Ru3CuPtNi7 (space group Pmmm) / GGA-PBEsol / unit cell volume: 139.9 Å³ / number of formula units Z: 1 / volume per atom: 11.66 Å³
rhombohedral MgPSe3 (space group R-3, #148) / rev-vdW-DF2 / unit cell volume (hexagonal axes, 30 atoms): 714.9 Å³ / volume per atom: 23.83 Å³
monoclinic BaSrV4O8 (space group P2_1, #4) / PBE+U / unit-cell volume: 461.7 Å³ / number of formula units Z: 2
GeO2 (space group I-42d) / PET-OMAD-S+D3(BJ) (machine-learned potential) / cell volume V: 185.6 Å³ / number of atoms in the cell: 12
hexagonal La2O (space group P6_3mc, #186) / HSE06 hybrid DFT / conventional cell volume (6 atoms): 155.5 Å³
hexagonal manganese(II) telluride (space group P6_3/mmc, #194) / DFT-LDA / unit-cell volume: 69.08 Å³ / number of atoms in the cell: 4
Ti6SiAs (space group Pm-3) / PET-MAD-S 1.6 (machine-learned potential) / unit cell volume (8 atoms): 123.6 Å³
tetragonal Mg3Cd3P4 (space group P-42m, #111) / PET-OMat-S (machine-learned potential) / conventional cell volume: 231.1 Å³ / number of formula units Z: 1 / volume per atom: 23.11 Å³
triclinic Co3PaO6 (space group P-1, #2) / r2SCAN+U / cell volume V (10 atoms): 153.7 Å³
monoclinic KNa3Zn2Ge2 (space group Pm, #6) / r2SCAN meta-GGA / unit cell volume: 201.2 Å³ / number of formula units Z: 1
cubic Ni2TiAl (space group Fm-3m, #225) / r2SCAN meta-GGA / cell volume: 199.5 Å³ / number of atoms in the cell: 16
hexagonal titania (space group P6_222, #180) / GGA-PBEsol / unit cell volume (Z = 3): 177.4 Å³ / volume per atom: 19.71 Å³
orthorhombic LaZn2Ga2 (space group Imm2, #44) / r2SCAN meta-GGA / unit cell volume: 194.8 Å³ / number of formula units Z: 2
Rb2Ag2ZrTeS3 (space group P1) / r2SCAN+rVV10 / volume of the conventional unit cell (Z = 1): 259.2 Å³ / volume per atom: 28.80 Å³
Cu2SiTe3 (space group Cm) / r2SCAN meta-GGA / conventional cell volume: 312.3 Å³ / number of atoms in the cell: 12
Mg2Zn4SSe5 (space group P3m1) / GGA-PBE / volume of the conventional unit cell (Z = 1): 288.8 Å³
orthorhombic ordered In0.75Ga0.25P0.25Sb0.75 (space group Amm2, #38) / MACE-MPA-0 (machine-learned potential) / unit cell volume (16 atoms): 516.2 Å³
Cd2SiTe4 (space group Pc) / r2SCAN+rVV10 / cell volume V (14 atoms): 453.5 Å³
tetragonal YRu2GeAs (space group I4mm, #107) / r2SCAN+SOC / volume of the unit cell: 175.0 Å³ / number of atoms in the cell: 10 / volume per atom: 17.50 Å³
ThCr2Si2-type LaCo2P2 / GGA-PBEsol / unit cell volume (10 atoms): 154.7 Å³
monoclinic C4H7N3O6 (space group P2_1/c, #14) / r2SCAN+rVV10 / unit cell volume: 760.8 Å³ / number of formula units Z: 4 / volume per atom: 9.510 Å³
orthorhombic CeIrGe2 (space group Cmcm, #63) / r2SCAN meta-GGA / volume of the conventional unit cell: 324.8 Å³ / number of atoms in the cell: 16
tetragonal ordered SnZr0.5Ti0.5O3 (space group I4mm, #107) / GGA-PBEsol / volume of the conventional unit cell (20 atoms): 268.8 Å³
tetragonal Rb3HgClF4 (space group P4/mmm, #123) / r2SCAN meta-GGA / unit cell volume: 216.1 Å³ / number of formula units Z: 1